Calculations on RbMg2BO3Br2 (space group R32) with DFT-PBEsol yield a lowest q = 0 optical phonon frequency ν_opt (minus sign if imaginary) of 34.21 1/cm, an average high-frequency dielectric constant of 2.421, an orientationally averaged refractive index in the long-wavelength limit of 1.556 and an extraordinary minus ordinary refractive index of 0.002. Calculations on Fe2InGe (space group Fm-3m) with SevenNet-0 (machine-learned potential) (remark: not the ground state) yield a lowest q = 0 optical phonon frequency ν_opt (minus sign if imaginary) of 54.84 1/cm. Calculations on PdCu4 (space group I4/m) with MACE-MPA-0 (machine-learned potential) yield a lowest q = 0 optical phonon frequency ν_opt (minus sign if imaginary) of 129.8 1/cm. With hybrid DFT (HSE06), we obtain for NbMoN (space group P4/nmm) (+2% biaxial strain in the (001) plane, other dimensions held) a lowest q = 0 optical phonon frequency ν_opt (minus sign if imaginary) of 136.3 1/cm.